CdCoAs2O7 (C2/c) / PBE+U / unit-cell volume (Z = 4): 688.6 Å³
SrIn2Ga intermetallic (P4/nmm) / r²SCAN / unit-cell volume: 221.0 Å³ / number of formula units Z: 2
AuCu3-type In3Y (Pm-3m) / PET-OMAD-S (machine-learned potential) / unit-cell volume: 95.01 Å³ / number of atoms in the cell: 4 / volume per atom: 23.75 Å³
chromium germanide CrGe2 (P6222) / r²SCAN / unit-cell volume (Z = 3): 138.5 Å³ / volume per atom: 15.39 Å³
FeAs2 (Pnnm) / PET-OMat-S (machine-learned potential) / unit-cell volume: 91.83 Å³ / number of atoms in the cell: 6
wurtzite Si0.5Ge0.5 / r²SCAN / unit-cell volume (4 atoms): 85.74 Å³
silver gold indium oxide AgAu2In3O6 (C2/m) / r2SCAN+rVV10 / unit-cell volume: 349.7 Å³ / number of atoms in the cell: 24 / volume per atom: 14.57 Å³
A-neodymium(III) oxide / rigid-ion Morse (force field) / unit-cell volume: 78.40 Å³ / number of atoms in the cell: 5 / volume per atom: 15.68 Å³
FScSe (Pmmn) / r2SCAN+D3(BJ) / unit-cell volume (Z = 2): 122.0 Å³
calcium indium chloride CaInCl6 (Fm-3m) / PET-MAD-S 1.6 (machine-learned potential) / unit-cell volume: 1150 Å³ / number of formula units Z: 4
V4SiAs4 (P4/mmm) / r2SCAN+rVV10 / unit-cell volume (Z = 1): 148.0 Å³
rubidium lithium zirconium sulfide Rb2Li2ZrS4 (C222) / HSE / unit-cell volume: 495.0 Å³ / number of formula units Z: 2
WMoN (Imma) / SevenNet-l3i5 (machine-learned potential) / unit-cell volume: 146.7 Å³ / number of formula units Z: 4 / volume per atom: 12.23 Å³
C15 Zn2Zr / rVV10 / unit-cell volume (Z = 8): 410.2 Å³ / volume per atom: 17.09 Å³
rock-salt lanthanum monosulfide (Fm-3m) / GGA-PBEsol / unit-cell volume (8 atoms): 195.5 Å³ / volume per atom: 24.44 Å³
MgWAg2 intermetallic (P2/m) / r²SCAN / unit-cell volume: 1368 Å³ / number of atoms in the cell: 80